First-principles data

Sr₈AsP₃Cl₄ (R3̄m) | r²SCAN + spin-orbit coupling | spin splitting of the valence band 0.00 meV | linear-in-k valence-band spin-splitting parameter 0.00 eV Å | CB spin splitting 0.00 meV | spin-splitting strength α in the conduction band 0.00 eV Å
C₁₃H₁₀N₂O (P2₁) | r²SCAN + spin-orbit coupling | spin splitting of the valence band 0.00 meV | CB spin splitting 0.00 meV
Y₂GeBr₂ (R3̄m) | r²SCAN + spin-orbit coupling | spin splitting of the valence band 0.00 meV | linear-in-k valence-band spin-splitting parameter 0.00 eV Å | CB spin splitting 0.00 meV | spin-splitting strength α in the conduction band 0.00 eV Å
MgSe (P4₂/mnm) | r²SCAN + spin-orbit coupling | spin splitting of the valence band 0.00 meV | linear-in-k valence-band spin-splitting parameter 0.00 eV Å | CB spin splitting 0.00 meV | spin-splitting strength α in the conduction band 0.00 eV Å
Na2TcH9 (P-62m) | r²SCAN + spin-orbit coupling | spin splitting of the valence band 0.00 meV | CB spin splitting 0.00 meV
C₁₇H₁₆ClN₂O₂P (P1̄) | r²SCAN + spin-orbit coupling | spin splitting of the valence band 0.00 meV | linear-in-k valence-band spin-splitting parameter 0.00 eV Å | CB spin splitting 0.00 meV | spin-splitting strength α in the conduction band 0.00 eV Å
Pb2MgTeO8 (Cmmm) | r²SCAN + spin-orbit coupling | spin splitting of the valence band 0.00 meV | linear-in-k valence-band spin-splitting parameter 0.00 eV Å | CB spin splitting 0.00 meV | spin-splitting strength α in the conduction band 0.00 eV Å
AgHgPS₃ (Cc) | r²SCAN + spin-orbit coupling | spin splitting of the valence band 12 meV | CB spin splitting 0.00 meV | spin-splitting strength α in the conduction band 0.09 eV Å
AgBiF₄ (I4₁/amd) | r²SCAN + spin-orbit coupling | spin splitting of the valence band 0.00 meV | linear-in-k valence-band spin-splitting parameter 0.00 eV Å | CB spin splitting 0.00 meV | spin-splitting strength α in the conduction band 0.00 eV Å
C₂₂H₁₈ (P1̄) | r²SCAN + spin-orbit coupling | spin splitting of the valence band 0.00 meV | linear-in-k valence-band spin-splitting parameter 0.00 eV Å | CB spin splitting 0.00 meV | spin-splitting strength α in the conduction band 0.00 eV Å
C₁₆H₁₀F₄I₂N₆O₂ (P1̄) | r²SCAN + spin-orbit coupling | spin splitting of the valence band 0.00 meV | linear-in-k valence-band spin-splitting parameter 0.00 eV Å | CB spin splitting 0.00 meV | spin-splitting strength α in the conduction band 0.00 eV Å
RbBeInCl₄ (P2₁/m) | r²SCAN + spin-orbit coupling | spin splitting of the valence band 0.00 meV | linear-in-k valence-band spin-splitting parameter 0.00 eV Å | CB spin splitting 0.00 meV | spin-splitting strength α in the conduction band 0.00 eV Å
Li₈P₂S (Immm) | r²SCAN + spin-orbit coupling | spin splitting of the valence band 0.00 meV | linear-in-k valence-band spin-splitting parameter 0.00 eV Å | CB spin splitting 0.00 meV | spin-splitting strength α in the conduction band 0.00 eV Å
SrCa₂Ti₂O₇ (I4/mmm) | r²SCAN + spin-orbit coupling | spin splitting of the valence band 0.00 meV | linear-in-k valence-band spin-splitting parameter 0.00 eV Å | CB spin splitting 0.00 meV | spin-splitting strength α in the conduction band 0.00 eV Å
C₁₄H₂₄Si₂ (C2/m) | r²SCAN + spin-orbit coupling | spin splitting of the valence band 0.00 meV | linear-in-k valence-band spin-splitting parameter 0.00 eV Å | CB spin splitting 0.00 meV | spin-splitting strength α in the conduction band 0.00 eV Å
SrPbAc₂O₆ (R3) | r²SCAN + spin-orbit coupling | spin splitting of the valence band 12 meV | linear-in-k valence-band spin-splitting parameter 0.17 eV Å | CB spin splitting 1 meV | spin-splitting strength α in the conduction band 0.09 eV Å